According to TM, PtNi3Si2 in P-6m2 (at 1.5 GPa) has a volume of 11.7 Å³/atom.